Compound & Symmetry & Case & Method & Remark & Result & lab value \\
\hline
Ga4CuLa & Cmcm, #63 & - & r2SCAN & - & 5d orbital population per La atom (occupied states) 2.4; E_F-referenced center of mass of the occupied La 5d partial DOS -2.77 eV; 4f orbital population per La atom (occupied states) 0.2; E_F-referenced center of mass of the occupied La 4f partial DOS -1.52 eV; 3d orbital population per Cu atom (occupied states) 9.6; E_F-referenced center of mass of the occupied Cu 3d partial DOS -3.92 eV & - \\
Sn2Cd2Sr & I4/mmm, #139 & same cell size and shape as SrCd2Ge2 & PBEsol & - & ρ_0λ along c 10.78 10⁻¹⁶ Ω m² & - \\
TaP & I41md & Zr substituting for Ta, 1 in 18 & SOGGA & - & substitution energy E_sub -0.42 eV & - \\
Sn4Co4YGe2 & I-42m, #121 & - & r2SCAN & - & Y 4d projected DOS at the Fermi level (states/eV per Y atom) 0.38; Co 3d projected DOS at the Fermi level (states/eV per Co atom) 0.67; Sn 5s projected DOS at the Fermi level (states/eV per Sn atom) 0.028; Sn 5p projected DOS at the Fermi level (states/eV per Sn atom) 0.18; Ge 4s projected DOS at the Fermi level (states/eV per Ge atom) 0.029; Ge 4p projected DOS at the Fermi level (states/eV per Ge atom) 0.24 & - \\
Ga5Rh4Nb & P4/mmm, #123 & - & r2SCAN & - & ρλ along the worst axis 31.7 ×10⁻¹⁶ Ω m² & - \\
Ti4MnBe3 & P4/mmm & - & r2SCAN & - & imaginary part of the interband dielectric function at 3 eV 24; imaginary part of the interband dielectric function at 5 eV 6.4 & - \\
Rh2Si–BeTe(110) interface & - & - & r2SCAN with HSE06 band edges & this method failed a lab check: a barrier's change between two contacts on one III–V crystal; this method failed a lab check: a barrier's change between two nitrides or other such compounds on Si or Ge & Φ_Bn 1.92 eV; Φ_Bp 0.49 eV & - \\
MgScRhO4 & Imma & - & r2SCAN & - & ν of the strongest IR band 486 cm⁻¹; band strength A of the most intense IR absorption 747 km/mol; combined IR intensity of all vibrational modes 4908 km/mol; highest LO frequency of the IR-active modes 688 cm⁻¹ & - \\
RhSrO6At & P312, #149 & neutral At self-interstitial (At_i), 27-atom supercell, referenced to the pure elements & BEEF-vdW & - & E_form 3.88 eV & - \\
Np2SrRb3O9 & P3m1, #156 & - & r2SCAN+U & - & net magnetization 0.046 T & - \\
ZnGa2Se4 & P21/m & - & r2SCAN+rVV10 & - & volumetric mass density 5.30 g/cm³; energy relative to competing phases 80 meV atom⁻¹; cohesion energy 3.33 eV atom⁻¹ & ZnGa2Se4 (defect chalcopyrite, I-4): density = 5.21 g/cm³ (structure type marked uncertain) \\
Cd4SiS6 & Cc, #9 & holes & HSE06 with spin–orbit coupling & - & maximum S²σ/τ at 300 K for abs(S) ≥ 100 μV/K 11 ×10¹⁰ W/(m K² s) & - \\
SrNi2 & C2/m & - & r2SCAN & - & bulk modulus B 68 GPa & - \\
WLi2O4-I & - & - & r2SCAN0 & - & calculated energy gap 8.02 eV & optical gap = 3.5 eV (indirect-transition Tauc fit, Kubelka-Munk Tauc plot) \\
MoY2SiO8 & I-4, #82 & holes & r2SCAN with spin–orbit coupling & The holes are so heavy that they may hop rather than move in bands, which the calculation assumes & Seebeck coefficient S at T = 900 K and doping concentration 1e+18 cm⁻³ 890 μV/K; Seebeck coefficient S at T = 900 K and doping concentration 1e+19 cm⁻³ 692 μV/K; Seebeck coefficient S at T = 900 K and doping concentration 1e+20 cm⁻³ 494 μV/K; Seebeck coefficient S at T = 900 K and doping concentration 1e+21 cm⁻³ 294 μV/K & - \\
Pd4AlHfCd2 & P4/mmm, #123 & m/n superlattice, m = 1, n = 1 & PBEsol & - & formation enthalpy -0.60 eV atom⁻¹ & - \\
AlF3(01-12) [R-3c] on an InTaO4(010) [P2/c] substrate & - & - & r2SCAN+rVV10 & - & work of separation 0.974 J/m²; shortest interatomic distance across the interface 1.93 Å; interface dipole potential 2.59 eV & - \\
(Bi0.75La0.25)2O2Te & I4/mmm, #139 & statistically disordered mixed crystal & HSE06 & - & calculated energy gap 1.10 eV & - \\
CdZnGe2As4 & I-4 & (100) surface, ending in 2 As over CdZnGe2, from the bulk band edges & HSE06 & - & valence band maximum below the vacuum level 5.07 eV & - \\
Pd2Ir3Ta & P-3m1, #164 & - & r2SCAN & - & shear modulus 133 GPa; Young's modulus of elasticity 343 GPa & - \\
YS2 & P21/c, #14 & absolute temperature 300 K & r2SCAN & - & 3rd-order/2nd-order force ratio in percent for thermal displacements with classical statistics 15; 4ph percentage of the scattering rate of heat-carrying modes 6; percentage of κ_lat carried by phonon coherences 8 & - \\
amorphous Al0.39B0.22Ca0.2Si0.19O1.5 & - & - & r2SCAN+rVV10 & a learned potential made the glass; this method failed its lab check; its conductivities tend to be low & diffuson thermal conductivity (Allen-Feldman) at 300 K 0.894 W/m·K; 300 K thermal diffusivity 0.425 mm²/s & - \\
Pb3Th & Pm-3m, #221 & - & r2SCAN & - & formation enthalpy -0.32 eV atom⁻¹ & - \\
3R delafossite CuYO2 & - & - & B1WC & - & calculated energy gap 3.95 eV & CuYO2 (phase not stated): optical gap = 3.5 eV \\